DFT results

We ran r²SCAN+rVV10 on monoclinic NpBr4 (C2/m) and found that its hole mass within layers is 4.1 m_e, its hole density of states mass is 4.3 m_e, its effective density of valence states at 300 K is 2.2e+20 per cm³, its distance to the next valence band of its spin is 0.03 eV and its distance to the valence top of the other spin is 0.31 eV.